Simulation summary

At the HSE06 level, PbIn2MgCl6 [R3] shows an elastic stiffness c13 of 15.71 GPa, an elastic stiffness c33 of 19.83 GPa, an elastic stiffness c44 of 8.26 GPa, a Voigt-Reuss-Hill Poisson ratio ν_VRH of 0.371, an aggregate compressional wave velocity VP of 2.763 km s⁻¹ and a transverse wave speed cT in a polycrystalline solid of 1.250 km s⁻¹.
According to r2SCAN, Al4Co5Ge [P4/mmm] has an elastic stiffness c13 of 137.5 GPa, an elastic stiffness c33 of 307.5 GPa, an elastic stiffness c44 of 126.2 GPa, a largest atomic spin magnetic moment of 0.755 Bohr magnetons, a Voigt-Reuss-Hill Poisson ratio ν_VRH of 0.271 and an aggregate compressional wave velocity VP of 6.782 km s⁻¹.